First-principles data

Task: estimate the DFT-r2SCAN result for MgTmZn2 (Fm-3m).
Answer: unit cell volume 301.0 Å³ and number of atoms in the cell 16

Q: What does DFT-r2SCAN give for CsKLi2Se4Zr (P2)?
A: The unit cell volume is 279.2 Å³, the number of atoms in the cell is 9 and the volume per atom is 31.02 Å³.

Task: estimate the DFT-r2SCAN result for YAu2Ga2 (I4/mmm).
Answer: unit cell volume 197.0 Å³, number of atoms in the cell 10 and volume per atom 19.70 Å³

Task: estimate the r²SCAN+U result for quadruple perovskite Cu3Fe4NdO12.
Answer: unit cell volume 405.6 Å³, number of atoms in the cell 40 and volume per atom 10.14 Å³

Q: What does DFT-r2SCAN give for CoSbTe (Pmn21)?
A: The unit cell volume is 125.5 Å³, the number of formula units Z is 2 and the volume per atom is 20.92 Å³.

Q: What does PBE0 give for Au2Lu (I4/mmm)?
A: The unit cell volume (Z = 2) is 120.2 Å³.

Task: estimate the DFT (LDA) result for KMg2Cd2Bi3 (R-3m) (remark: doubtful: the cell isn't fully relaxed).
Answer: unit cell volume (hexagonal axes) 732.4 Å³ and number of formula units Z 3

Task: estimate the DFT-PBEsol result for nickelskutterudite (As3Ni).
Answer: unit cell volume (32 atoms) 571.4 Å³

Task: estimate the DFT-PBE result for Ge6Mg6Mn16Si (Fm-3m).
Answer: unit cell volume 1692 Å³ and number of formula units Z 4

Task: estimate the PET-OMat-S (machine-learned potential) result for HfRu2In (P4/mmm).
Answer: unit cell volume (4 atoms) 67.15 Å³

Task: estimate the r²SCAN+rVV10 result for Na3PTe4 (I-43m).
Answer: unit cell volume (16 atoms) 476.5 Å³

Task: estimate the r²SCAN+rVV10 result for CFGaO3 (Pna21).
Answer: unit cell volume 293.8 Å³, number of formula units Z 4 and volume per atom 12.24 Å³

Q: What does DFT (LDA) give for CdS2Zn (P63mc)?
A: The unit cell volume is 171.5 Å³, the number of atoms in the cell is 8 and the volume per atom is 21.44 Å³.

Q: What does DFT-r2SCAN give for AgI (F-43m)?
A: The unit cell volume (Z = 4) is 284.4 Å³.

Task: estimate the rev-vdW-DF2 result for Hg2CdI6 (C222).
Answer: unit cell volume 733.7 Å³, number of formula units Z 2 and volume per atom 40.76 Å³

Q: What does r²SCAN+D3(BJ) give for As2CdP2Sr4Zn (Pm)?
A: The unit cell volume (10 atoms) is 282.9 Å³.